Calculated properties

1. Cu1 Sb2 Y1 (space group P4/nmm, No. 129), neutral antimony vacancy, Wyckoff position 2b (0.75, 0.25, 0.5), in the Sb-rich limit: r²SCAN E_f (unrelaxed) 0.92 eV, change in net magnetic moment 0.0 μB
2. KSbO3-type La3Ir3O11, neutral lanthanum vacancy, Wyckoff position 4b (0, 0, 0), in the La-rich limit: r²SCAN E_f (unrelaxed) 11.99 eV
3. Nb3 Pb1 S6 (space group P63/mcm, No. 193), neutral lead vacancy, in the lead-rich limit: r²SCAN E_f (unrelaxed) 1.50 eV, change in net magnetic moment 0.0 μB
4. O8 P2 Sr1 Ti1 (space group C2/c, No. 15), neutral oxygen vacancy, 8f (0.05, 0.28, 0.1), under oxygen-rich growth conditions: r²SCAN E_f (unrelaxed) 4.86 eV, change in net magnetic moment 0.0 μB
5. 2H-CuAlO2 (space group P63/mmc), neutral Al vacancy, Al-rich: r²SCAN E_f (unrelaxed) 11.18 eV
6. In4 Te3 (space group Pnnm, No. 58), neutral indium vacancy, 4g (0.11, 0.43, 0), indium-rich growth: r2SCAN+rVV10 E_f (unrelaxed) 0.53 eV
7. P1 Sn3 Zr5 (space group P63/mcm, No. 193), neutral tin vacancy, in the tin-rich limit: r²SCAN E_f (unrelaxed) 3.97 eV, change in net magnetic moment 0.0 μB
8. N-melilite (Y2Si3O3N4), neutral nitrogen vacancy, in the nitrogen-rich limit: r²SCAN E_f (unrelaxed) 5.66 eV, change in net magnetic moment 1 μB
9. Ge3 V5 (space group I4/mcm, No. 140), neutral germanium vacancy, 4a site (0, 0, 0.25), Ge-rich conditions: r²SCAN E_f (unrelaxed) 2.25 eV, change in net magnetic moment 0.0 μB
10. quadruple perovskite CaCu3Ru4O12, neutral ruthenium vacancy, in the ruthenium-rich limit: r²SCAN E_f (unrelaxed) 4.30 eV, change in net magnetic moment 2 μB
11. pentlandite-type Co8PdS8, neutral sulfur vacancy, Wyckoff 24e, x = 0.25, y = 0, z = 0, sulfur-rich growth conditions: r²SCAN E_f (unrelaxed) 3.92 eV, change in net magnetic moment 3.2 μB
12. C5 Ta2 Zr3 (space group R-3m, No. 166), neutral carbon vacancy, 6c site (0, 0, 0.3), under C-rich conditions: r²SCAN E_f (unrelaxed) 1.62 eV, change in net magnetic moment 0.0 μB
13. Ce3 In1 (space group Pm-3m, No. 221), neutral indium vacancy, in the indium-rich limit: r²SCAN E_f (unrelaxed) 3.17 eV, change in net magnetic moment 2.7 μB
14. SrAl2Si2 (space group P-3m1), neutral Al vacancy, Al-rich: r²SCAN E_f (unrelaxed) 2.84 eV
15. Ni21Ge2B6 (space group Fm-3m), neutral Ge vacancy, Ge-rich: r²SCAN E_f (unrelaxed) 2.36 eV, change in net magnetic moment 1.1 μB
16. monoclinic ZnSiO3 pyroxene, neutral oxygen vacancy, 8f (0.12, 0.26, 0.13), under oxygen-rich growth conditions: r²SCAN E_f (unrelaxed) 5.91 eV, change in net magnetic moment 0.0 μB